Simulation summary

AsTaO4 [P-4m2]; DFT-PBEsol; formation energy per atom: -1.95 eV atom⁻¹